DFT results

(110)-oriented intermetallic Pd5Ni surface (P4/mmm), 3.8 Å thick layer / PBEsol+DMFT / electronic heat capacity coefficient γ 39.246 mJ/(mol K²)
AgBiOF2 (Cmcm) / DFT-r2SCAN / isochoric heat capacity (50 K) 38.0 J/(mol K) / isochoric heat capacity (100 K) 70.5 J/(mol K) / isochoric heat capacity (200 K) 101.5 J/(mol K) / isochoric heat capacity (298 K) 112.5 J/(mol K) / isochoric heat capacity (600 K) 121.5 J/(mol K) / isochoric heat capacity (1000 K) 123.5 J/(mol K)
ZrNb2N (zirconium niobium nitride) (P4/nmm) / r²SCAN, harmonic, at constant volume / harmonic heat capacity at 298 K by r2SCAN 86.8 J/(mol K)
VP4, (001) film, about 8 Å thick / PBEsol+DMFT / electronic heat capacity coefficient γ 10.470 mJ/(mol K²)
BaCa2LaRu (P4/mmm) / DFT-r2SCAN / energy above hull 72 meV/atom / cohesive energy 3.34 eV/atom / states at Fermi level 0.68 per eV per atom / unenhanced Sommerfeld coefficient 8.05 mJ/(mol K²) / density 4.07 g/cm³
TiGaSi (titanium gallium silicide) (Cmcm), under biaxial strain of +1.2% in the (001) plane / PBEsol+DMFT / electronic heat capacity coefficient γ 4.149 mJ/(mol K²)
Ca6PtP2 (calcium platinum phosphide) (P-62m) / r²SCAN+rVV10 / energy above hull 70 meV/atom / cohesive energy 3.90 eV/atom / states at Fermi level 0.45 per eV per atom / unenhanced Sommerfeld coefficient 9.54 mJ/(mol K²) / density 3.63 g/cm³ / formation energy with spin-orbit coupling -0.959 eV/atom
YNiRuGe2 (I-4m2) / DFT-r2SCAN / energy above hull 26 meV/atom / cohesive energy 5.25 eV/atom / states at Fermi level 0.45 per eV per atom / unenhanced Sommerfeld coefficient 5.35 mJ/(mol K²) / density 7.84 g/cm³
Ta3Zn3C (tantalum zinc carbide) (Fd-3m) / DFT-r2SCAN / energy above hull 0.0 meV/atom / cohesive energy 5.52 eV/atom / states at Fermi level 0.32 per eV per atom / unenhanced Sommerfeld coefficient 5.25 mJ/(mol K²) / density 12.58 g/cm³ / formation energy with spin-orbit coupling -0.400 eV/atom
Sc4Mo3 (Cmme) / DFT-r2SCAN / energy above hull 99 meV/atom / cohesive energy 4.62 eV/atom / states at Fermi level 0.81 per eV per atom / unenhanced Sommerfeld coefficient 13.37 mJ/(mol K²) / density 5.49 g/cm³
intermetallic SrIr3Zn2 (P6/mmm) / DFT-r2SCAN / energy above hull 31 meV/atom / cohesive energy 4.66 eV/atom / states at Fermi level 0.87 per eV per atom / unenhanced Sommerfeld coefficient 12.36 mJ/(mol K²) / density 12.6 g/cm³ / formation energy with spin-orbit coupling -0.320 eV/atom
Pd5Zn2P (palladium zinc phosphide) (Pbam) / DFT-r2SCAN / energy above hull 25 meV/atom / cohesive energy 3.88 eV/atom / states at Fermi level 0.32 per eV per atom / unenhanced Sommerfeld coefficient 6.08 mJ/(mol K²) / density 10.1 g/cm³
intermetallic Ca3Ni2Pt7 (R-3m) / DFT-r2SCAN / energy above hull 23 meV/atom / cohesive energy 5.38 eV/atom / states at Fermi level 0.47 per eV per atom / unenhanced Sommerfeld coefficient 13.2 mJ/(mol K²) / density 12.64 g/cm³ / formation energy with spin-orbit coupling -0.752 eV/atom
ZnTiTeO6 (P-31c) / DFT-r2SCAN / vibrational entropy (50 K) 10.8 J/(mol K) / vibrational entropy (100 K) 39.6 J/(mol K) / vibrational entropy (200 K) 103.5 J/(mol K) / vibrational entropy (298 K) 162.0 J/(mol K) / vibrational entropy (600 K) 293.4 J/(mol K) / vibrational entropy (1000 K) 401.4 J/(mol K)
Ca2Ni4Ge3Sb (P-4m2) / DFT-r2SCAN / energy above hull 82 meV/atom / cohesive energy 4.20 eV/atom / states at Fermi level 0.50 per eV per atom / unenhanced Sommerfeld coefficient 11.7 mJ/(mol K²) / density 6.39 g/cm³ / formation energy with spin-orbit coupling -0.502 eV/atom
amorphous 41.8Ta2O5-58.2HfO2 (mol%) / r²SCAN+rVV10 (remark: a learned potential made the glass) / vibrational entropy at 300 K 2.47 k_B per atom / zero-point energy 70.3 meV/atom